Simulation summary

Sc2C in Fd-3m by DFT-r2SCAN => unit cell volume 848.2 Å³, number of atoms in the cell 48, volume per atom 17.67 Å³
CoFe5HfSc2 in P-3m1 by DFT-r2SCAN => unit cell volume (18 atoms) 260.1 Å³
ordered Hf0.25Ti0.75O2 in C222 by RPBE => unit cell volume 302.2 Å³, number of atoms in the cell 24
Al4PtRh2 in C2/m by DFT-r2SCAN => unit cell volume (Z = 2) 207.0 Å³, volume per atom 14.79 Å³
NbZr4N4 in I4/m by PET-MAD-S 1.6 (machine-learned potential) => unit cell volume 235.4 Å³, number of formula units Z 2
Ge3Si3C2 in Pmm2 by DFT-r2SCAN => unit cell volume 126.7 Å³, number of formula units Z 1
CrAgKO4 in I-4 by vdW-DF2 => unit cell volume 299.7 Å³, number of formula units Z 2, volume per atom 21.40 Å³
Zr2HfN in Immm by DFT-r2SCAN => unit cell volume 144.9 Å³, number of atoms in the cell 8
V2WC2Si in P63/mmc by WC => unit cell volume (Z = 2) 132.1 Å³
SnTi2CaO6 in Amm2 by DFT-HSE06 => unit cell volume (Z = 2) 258.0 Å³, volume per atom 12.90 Å³
Pb2RuLiO6 in R3 by DFT-r2SCAN => unit cell volume (hexagonal axes, Z = 3) 372.2 Å³, volume per atom 12.41 Å³
Ir2W in Cmcm by DFT-r2SCAN => unit cell volume 175.6 Å³, number of atoms in the cell 12